Computed values

Q: What does PBEsol+U give for monoclinic manganese metavanadate?
A: The low-frequency dielectric constant is 21.8.

Task: estimate the r2SCAN meta-GGA result for hexagonal PdSn (P6_3/mmc, #194).
Answer: D(EF) 0.45 per eV per atom

Q: What does r2SCAN+rVV10 give for monoclinic CuMnInTe3 (Cm, #8)?
A: The net magnetic moment μ is 0.00 μ_B/atom.

Q: What does HSE06 hybrid DFT give for red bronze KMo3O9?
A: The calculated bandgap is 1.10 eV.

Task: estimate the r2SCAN meta-GGA result for tetragonal Zr2N (P4/mmm, #123).
Answer: atomic volume 16.0 A^3/atom

Task: estimate the HSE06 hybrid DFT result for MgGeO3 (R3c).
Answer: net magnetic moment μ 0.00 μ_B/atom

Q: What does HSE06+D3 give for rhombohedral In3GaSe4 (R3m, #160)?
A: The unit-cell edge length a is 3.953 Å, the c-axis lattice parameter is 50.95 Å, the crystal density is 5.274 g/cc, the average nearest-neighbor distance ⟨dNN⟩ is 2.596 Å, the shortest center-to-vertex distance in the In coordination polyhedron is 2.620 Å and the first-shell In bond distance (max.) is 2.783 Å.

Task: estimate the DFT (PBEsol) result for rhombohedral Lu3S2 (R-3m, #166).
Answer: lowest Γ-point phonon frequency excluding acoustic modes (imaginary reported as negative) 76.97 cm^-1

Q: What does rev-vdW-DF2 give for 1T-hafnium disulfide (+0.5% (0001) biaxial strain)?
A: The atomic volume is 22.4 A^3/atom.

Task: estimate the r2SCAN meta-GGA result for tetragonal RhCuGa4 (I4_1/amd, #141).
Answer: average QTAIM charge of Rh -1.03 e, average QTAIM charge of Cu -0.51 e and average QTAIM charge of Ga 0.39 e

Task: estimate the HSE06 hybrid DFT result for HgGaSbTe (R3m).
Answer: calculated smallest direct gap 0.23 eV and calculated E_gap with SO coupling 0.00 eV

Task: estimate the r2SCAN meta-GGA result for rhombohedral Ca2YCu9 (R-3m, #166).
Answer: interband ε2 at 3 eV 7.2 and interband ε2 at 5 eV 5.6